{"formula": "MgZnNiPtS4", "sg": "P42nm", "xc": "r2SCAN", "cell volume [Å³]": 621.8, "number of formula units Z": 4, "volume per atom [Å³]": 19.43}
{"formula": "RhEu2H5", "sg": "I4mm, no. 107", "xc": "r2SCAN", "cell volume [Å³]": 207.2, "number of formula units Z": 2}
{"formula": "La6Fe9Al4As", "sg": "I4/mcm", "xc": "r2SCAN", "cell volume [Å³]": 1622, "number of atoms in the cell": 80}
{"formula": "body-centered cubic Li", "xc": "r²SCAN+D3(BJ)", "cell volume [Å³]": 40.53, "number of atoms in the cell": 2}
{"formula": "Y2CF2", "sg": "P-3m1", "xc": "r²SCAN+D3(BJ)", "cell volume [Å³]": 72.81, "number of formula units Z": 1}
{"formula": "K2NaAg3C6", "sg": "C2/m", "xc": "MACE-MPA-0 (machine-learned potential)", "cell volume [Å³]": 563.3, "number of atoms in the cell": 24}
{"formula": "tetragonal LaC2", "sg": "I4/mmm", "xc": "r2SCAN", "cell volume (6 atoms) [Å³]": 102.8, "volume per atom [Å³]": 17.13}
{"formula": "α-Mg", "xc": "CHGNet 0.3.0 (machine-learned potential)", "cell volume [Å³]": 45.69, "number of atoms in the cell": 2}
{"formula": "Mo2WTa", "sg": "Cmmm, no. 65", "xc": "HSE06", "cell volume (Z = 2) [Å³]": 128.5}
{"formula": "In5N2P2As", "sg": "I-4m2, no. 119", "xc": "PBEsol", "cell volume (Z = 2) [Å³]": 429.1}
{"formula": "GaSb2BAs4", "sg": "P3m1, no. 156", "xc": "HSE06", "cell volume [Å³]": 203.4, "number of atoms in the cell": 8}
{"formula": "BaZrO3", "sg": "I4/mcm", "xc": "rigid-ion Morse (force field)", "remark": "doubtful", "cell volume (20 atoms) [Å³]": 295.6}
{"formula": "Sc3NiC4", "sg": "Immm", "xc": "PET-OMat-S (machine-learned potential)", "cell volume (Z = 2) [Å³]": 180.8, "volume per atom [Å³]": 11.30}
{"formula": "SnSb4Te7", "sg": "P-3m1", "xc": "rev-vdW-DF2", "cell volume [Å³]": 391.4, "number of formula units Z": 1}
{"formula": "Na3Sb2Te2O12F", "sg": "Cm, no. 8", "xc": "r2SCAN", "cell volume (Z = 2) [Å³]": 529.6}
{"formula": "Al3Ba4NaN6", "sg": "Im-3m, no. 229", "xc": "r2SCAN", "cell volume [Å³]": 596.1, "number of atoms in the cell": 28, "volume per atom [Å³]": 21.29}